Computed values

PBEsol predicts that NaTlO2 (space group R-3m) ((0001) in-plane biaxial strain of -3%) (remark: without LO-TO splitting) has a highest phonon wavenumber at q = 0 (without LO–TO splitting) of 446 cm^-1.